- cubic cesium lithium molybdate: r²SCAN0 volume of the conventional unit cell 616.8 Å³, number of atoms in the cell 28
- MnNiGe [P63/mmc]: DFT-PBEsol unit cell volume 71.91 Å³, number of formula units Z 2, volume per atom 11.99 Å³
- MgZn3O4 [P-4m2]: BLYP cell volume V (8 atoms) 101.0 Å³
- RbPdTlAs₂ [Cmcm]: r²SCAN+rVV10 unit cell volume (Z = 4) 551.8 Å³, volume per atom 27.59 Å³
- NbCo4Ti5 [P4/mmm]: DFT (r2SCAN) conventional cell volume 141.9 Å³, number of formula units Z 1
- GaAl₃P₄ [Pmm2]: SevenNet-0+D3(BJ) (machine-learned potential) conventional cell volume 161.8 Å³, number of formula units Z 1
- Ba₂PaP₃ [C2/m]: DFT (r2SCAN) unit cell volume 722.2 Å³, number of atoms in the cell 24
- Zr₃Si₂ [P4/mbm]: DFT-PBE unit cell volume (10 atoms) 186.9 Å³